First-principles data

formula & space group & method & remark & result \\
\hline
Ti₂Nb₂N₃ & I4/mmm & PET-OMat-S (machine-learned potential) & - & cell volume V (Z = 2) 161.5 Å³ \\
MgZnCl₄ & C2/m & MACE-MPA-0+D3(BJ) (machine-learned potential) & - & unit cell volume 258.1 Å³; number of formula units Z 2 \\
wurtzite AlN & P6₃mc & r2SCAN+rVV10 & - & cell volume V 41.48 Å³; number of formula units Z 2 \\
MnS₂ & R3̄m & r2SCAN+rVV10 & - & volume of the conventional unit cell (hexagonal axes, Z = 3) 168.0 Å³ \\
Mg₈Cd₁₆TeSe₁₆S₇ & Pm & HSEsol & - & unit cell volume (Z = 1) 1266 Å³ \\
BaSrZnS₃ & Pnma & r2SCAN+rVV10 & - & unit cell volume (Z = 4) 595.4 Å³ \\
Sc₂InAlGa₂N₆ & Pm & SOGGA & - & unit cell volume 123.8 Å³; number of formula units Z 1 \\
CrAl₅ & P6₃22 & TPSS & - & cell volume (Z = 2) 173.6 Å³ \\
olivine-type BeAl₂O₄ & - & HSE06 & - & volume of the unit cell 226.8 Å³; number of formula units Z 4 \\
Cs₂Sc₄O₇ & Cmc2₁ & r2SCAN+rVV10 & - & volume of the unit cell 797.2 Å³; number of formula units Z 4 \\
Cd₂ZnGa₃As₃S₃ & Pmm2 & HSE06 & - & unit-cell volume (12 atoms) 278.4 Å³; volume per atom 23.20 Å³ \\
Ca₂PtGe₃ & Pmm2 & r2SCAN & - & cell volume 134.2 Å³; number of formula units Z 1 \\
ZnSnN₂ & P3m1 & PBEsol & - & conventional cell volume (4 atoms) 54.10 Å³ \\
TiRh₂ & P6₃/mmc & r2SCAN+rVV10 & - & cell volume V 85.06 Å³; number of formula units Z 2 \\
BaLa₂Co & P3̄m1 & r2SCAN & - & cell volume V (4 atoms) 148.2 Å³ \\
K₂AuCuS₂ & C2/m & r2SCAN & - & conventional cell volume (Z = 2) 347.1 Å³ \\
Cd₂Mg₃ZnTe₆ & P1 & PBEsol+D3 & - & conventional cell volume (Z = 1) 386.8 Å³ \\
MgZrIrTl & F4̄3m & SCAN & - & conventional cell volume (Z = 4) 284.8 Å³; volume per atom 17.80 Å³ \\
La₄AsTe₇ & P4̄m2 & PBEsol & - & unit-cell volume 357.3 Å³; number of atoms in the cell 12 \\
Ag₆As₂O₆SeS & R3 & AM05 & - & unit cell volume (hexagonal axes, Z = 3) 859.7 Å³; volume per atom 17.91 Å³ \\
FeCo₃B₄ & Pm & PBEsol & - & unit cell volume 60.50 Å³; number of formula units Z 1; volume per atom 7.562 Å³ \\
Na₂LiI₅ & C2/m & r2SCAN+rVV10 & - & cell volume (16 atoms) 550.1 Å³ \\
Cu4Mg8Al3SiSe16 & P1 & r2SCANh & - & unit-cell volume 1524 Å³; number of formula units Z 2 \\
MnCdTe₂ & R3m & PET-OMat-S (machine-learned potential) & not the ground state & unit cell volume (hexagonal axes, 12 atoms) 409.3 Å³ \\